DFT results

PBEsol predicts that the Ta-Rh-Cu compound Ta2RhCu [I4/mmm] has a phonon-limited resistivity at 300 K of 21.1 μΩ cm.